Crystal & Symmetry & Theory & Result \\
\hline
Ru4SiPb & P-6m2 & SevenNet-l3i5 (machine-learned potential) & volume of the conventional unit cell 90.97 Å³; number of formula units Z 1 \\
SrIn2O4 & Fd-3m & DFT (r2SCAN) & volume of the conventional unit cell 849.3 Å³; number of formula units Z 8; volume per atom 15.17 Å³ \\
Sb2S3 & C2/m & PBE+D3(BJ) & volume of the conventional unit cell 476.4 Å³; number of formula units Z 4 \\
La2Al2Ge3 & C2/m & DFT (r2SCAN) & volume of the conventional unit cell (28 atoms) 668.9 Å³; volume per atom 23.89 Å³ \\
Ta2PtS6 & Cc & r²SCAN+rVV10 & volume of the conventional unit cell (72 atoms) 1465 Å³; volume per atom 20.35 Å³ \\
Ti6Nb7Mo3Cu2 & P4mm & DFT (r2SCAN) & volume of the conventional unit cell 295.4 Å³; number of atoms in the cell 18 \\
AgCu4 & I4/mmm & DFT (r2SCAN) & volume of the conventional unit cell 126.5 Å³; number of atoms in the cell 10 \\
NOI & Pnma & r²SCAN+D4 & volume of the conventional unit cell (Z = 4) 321.4 Å³ \\
yellow HgI2 & Cmc2_1 & rVV10 & volume of the conventional unit cell (Z = 4) 471.8 Å³ \\
Pd3P & Pnma & DFT (r2SCAN) & volume of the conventional unit cell (Z = 4) 235.2 Å³ \\
VTaP2 & Pmc21 & PET-MAD-S 1.6 (machine-learned potential) & volume of the conventional unit cell (Z = 2) 117.7 Å³; volume per atom 14.72 Å³ \\
PtCuAl2 & P4mm & DFT (r2SCAN) & volume of the conventional unit cell (Z = 1) 57.12 Å³ \\